When Sr$_2$PtBiN (space group #123) is calculated with r2SCAN+rVV10, the number of 5d electrons per platinum atom in filled states is 8.5, the centre of gravity of the occupied Pt 5d states with respect to the Fermi energy is -3.76 eV, the number of 6s electrons per bismuth atom in filled states is 1.8, the centre of gravity of the occupied Bi 6s states with respect to the Fermi energy is -10.43 eV, the number of 6p electrons per bismuth atom in filled states is 4.5 and the centre of gravity of the occupied Bi 6p states with respect to the Fermi energy is -1.78 eV.

When La$_2$Au$_2$SnGe (space group #156) is calculated with DFT (r2SCAN), the number of 4p electrons per germanium atom in filled states is 3.1 and the centre of gravity of the occupied Ge 4p states with respect to the Fermi energy is -2.70 eV.

When Sr$_6$PtAg$_2$N (space group #14) is calculated with DFT (r2SCAN), the number of 5d electrons per platinum atom in filled states is 9.6, the centre of gravity of the occupied Pt 5d states with respect to the Fermi energy is -2.72 eV, the number of 4d electrons per silver atom in filled states is 9.9, the centre of gravity of the occupied Ag 4d states with respect to the Fermi energy is -4.79 eV, the number of 2p electrons per nitrogen atom in filled states is 4.9 and the centre of gravity of the occupied N 2p states with respect to the Fermi energy is -1.79 eV.

When NaHgAsO$_4$ (space group #63) is calculated with DFT (r2SCAN), the number of 5d electrons per mercury atom in filled states is 9.8, the band center ε_5d − E$_{VBM}$ of occupied Hg states is -4.93 eV, the number of 4s electrons per arsenic atom in filled states is 0.5, the band center ε_4s − E$_{VBM}$ of occupied As states is -8.18 eV, the number of 4p electrons per arsenic atom in filled states is 1.2 and the band center ε_4p − E$_{VBM}$ of occupied As states is -4.40 eV.

When Mg$_4$Ag$_2$In$_5$ (space group #10) is calculated with DFT (r2SCAN), the number of 4d electrons per silver atom in filled states is 9.8, the centre of gravity of the occupied Ag 4d states with respect to the Fermi energy is -5.59 eV, the number of 5s electrons per indium atom in filled states is 1.4, the centre of gravity of the occupied In 5s states with respect to the Fermi energy is -5.35 eV, the number of 5p electrons per indium atom in filled states is 2.5 and the centre of gravity of the occupied In 5p states with respect to the Fermi energy is -3.07 eV.

We ran DFT (r2SCAN) on Sc$_3$Ni$_6$In$_2$ (space group #229) and found that its number of 3d electrons per scandium atom in filled states is 1.9, its centre of gravity of the occupied Sc 3d states with respect to the Fermi energy is -2.07 eV, its number of 3d electrons per nickel atom in filled states is 8.9, its centre of gravity of the occupied Ni 3d states with respect to the Fermi energy is -2.05 eV, its number of 5s electrons per indium atom in filled states is 1.3 and its centre of gravity of the occupied In 5s states with respect to the Fermi energy is -6.61 eV.

When Ba$_2$Co$_2$AlF$_{11}$ (space group #145) is calculated with r2SCAN+U, the number of 5p electrons per barium atom in filled states is 6.0, the band center ε_5p − E$_{VBM}$ of occupied Ba states is -10.56 eV, the number of 3d electrons per cobalt atom in filled states is 7.1, the band center ε_3d − E$_{VBM}$ of occupied Co states is -2.29 eV, the number of 3p electrons per aluminum atom in filled states is 0.5 and the band center ε_3p − E$_{VBM}$ of occupied Al states is -5.39 eV.

When La$_2$V$_2$N$_5$ (space group #12) is calculated with DFT (r2SCAN), the number of 5d electrons per lanthanum atom in filled states is 1.3, the centre of gravity of the occupied La 5d states with respect to the Fermi energy is -3.99 eV, the number of 4f electrons per lanthanum atom in filled states is 0.2, the centre of gravity of the occupied La 4f states with respect to the Fermi energy is -2.88 eV, the number of 3d electrons per vanadium atom in filled states is 3.2 and the centre of gravity of the occupied V 3d states with respect to the Fermi energy is -4.26 eV.